Within r2SCAN+U+rVV10, CuVO(SeO3)2 (P21/c) is found to have a barrier to sliding of 10.94 meV/Å².
NbSeS (P-3m1) was studied in r2SCAN+D4, where its barrier to sliding equals 1.53 meV/Å² and its barrier to sliding, at the harder gap if there are two equals 2.27 meV/Å².
Within r2SCAN+rVV10, rhombohedral Al2S3 (R-3m) is found to have a barrier to sliding of 1.53 meV/Å².
Within r2SCAN+D4, monoclinic Y6C2N (C2/m) is found to have a barrier to sliding of 6.18 meV/Å² and a barrier to sliding, at the harder gap if there are two of 6.18 meV/Å².